| formula | symmetry | system | functional | result |
|---|---|---|---|---|
| Cd₂Mn₃O₈ | C2/m, monoclinic | - | r²SCAN+U | calculated band gap Eg 1.80 eV |
| ZrTiN | Pmn21 | (100) surface, 7.9 Å film | r²SCAN | ⟨dNN⟩ 2.061 Å; height difference between the highest and lowest nuclei in the film 6.339 Å; minimum nearest-neighbour distance 1.939 Å |